Calculated properties

## half-Heusler ZrCoSb
DFT (r2SCAN) results
Fröhlich coupling constant α for electrons: 0.536
e⁻ polaron binding energy: 19 meV
electron polaron effective mass: 1.8 m_e
αh: 0.459
hole polaron binding energy: 16 meV
polaron mass for holes: 1.4 m_e

## wurtzite GaN [P63mc], O on N's site next to interstitial N
hybrid DFT (HSE06) results
remark: the host may rearrange around O_N–N_i(+1); shallow levels aren't counted
most positive stable net charge: 1 e

## ZnGa2SnN4 [Pm, no. 6]
PET-OMAD-S (machine-learned potential) results
lowest optical phonon frequency at Γ (imaginary shown as negative): 99.55 1/cm

## Y3ScNi8 [R3m, no. 160]
DFT (r2SCAN) results
interband part of Im ε(ω) at a photon energy of 0.5 eV: 71
interband part of Im ε(ω) at a photon energy of 0.75 eV: 84
interband part of Im ε(ω) at a photon energy of 1 eV: 51
interband part of Im ε(ω) at a photon energy of 1.25 eV: 35
interband part of Im ε(ω) at a photon energy of 1.5 eV: 34
interband part of Im ε(ω) at a photon energy of 2 eV: 24

## C7H14BrNO [P-1, no. 2]
r²SCAN+rVV10 shifted to the HSE06 gap results
direct optical absorption onset E_onset at 1 μm⁻¹: 5.26 eV
calculated absorption onset relative to the band gap: 0.07 eV
direct optical absorption onset E_onset at 10 μm⁻¹: 5.42 eV
α_direct at λ = 589 nm: 0.00 per μm
ideal solar cell efficiency for a 0.5 μm thick absorber with direct absorption only: 0.0 %

## CuZnW2O8 [P1, no. 1]
hybrid DFT (HSE06) results
calculated band-gap energy: 3.60 eV

## PbUSiO6·H2O [P21/c]
r²SCAN+SOC results
r2SCAN Eg w/ SOC: 1.86 eV

## CaGaGe3 [P2_1/m, no. 11]
DFT (r2SCAN) results
volume-normalized absorption cross section of a small nanosphere in water (400–700 nm): 9.4 μm²/μm³
volume-normalized absorption cross section of a small nanosphere in water (700–1350 nm): 4.8 μm²/μm³

## rutile tin(IV) oxide [P4_2/mnm, no. 136], Ca_Sn defect
hybrid DFT (HSE06) results
remark: shallow levels aren't counted
minimum stable defect charge q: -2 e

## MgSn(BO3)2 [R-3], temperature: 300, grain: 1000
hybrid DFT (HSE06) results
largest eigenvalue of the κl tensor at 300 K (HSE06 + BTE): 15.92 W/mK
average isotopically pure lattice thermal conductivity at 300 K (BTE, HSE06): 14.83 W/mK
4ph share of the total scattering rate of heat-carrying phonons at 300 K (HSE06 phonon BTE): 3.3 %
Λ50 at 300 K (phonon BTE, HSE06): 51.5 nm
lattice thermal conductivity along the a axis at 300 K from the Boltzmann transport equation with HSE06: 15.92 W/mK
lattice contribution to the thermal conductivity along b at 300 K (Boltzmann transport, HSE06 hybrid functional): 15.92 W/mK

## Sr2PtCu [P21/m]
DFT (r2SCAN) results
shortest Pt–Cu bond length: 2.58 Å
shortest Sr–Cu bond length: 3.09 Å

## Bi2O2.25S0.75 [P2_1/c, no. 14], disordered solid solution
hybrid DFT (HSE06) results
remark: The cell didn't keep the structure that is given, since its atoms moved up to 1.2 Å from their sites, so its values are those of a distorted form
calculated band-gap energy: 2.40 eV

## In5As3Se3 [Pmm2, no. 25]
a fit to the RPA's screening (on r²SCAN's bands) results
screening wavenumber: 1.14 Å⁻¹

## ordered Rb0.2K0.8Cl [C2/m, no. 12]
r²SCAN+rVV10 results
electron density-of-states effective mass: 0.44 m_e
effective density of states in the conduction band at 300 K: 7.4e+18 cm^-3
gap to the next-higher conduction band: 1.57 eV
hole effective mass mp*: 3.8 m_e
mh* (DOS): 7.2 m_e
effective valence band density of states (300 K): 4.8e+20 cm^-3

## Ag2F5 [C2/m, no. 12]
DFT (r2SCAN) results
a-axis hole effective mass: 0.48 m_e
hole effective mass mh* normal to the (001) plane: 5.9 m_e
hole mass along the b-axis: 17 m_e

## magnesium aluminium oxide [R3m, no. 160]
DFT (r2SCAN) results
in-plane electron effective mass m*ab: 0.42 m_e
electron effective mass along [001]: 0.81 m_e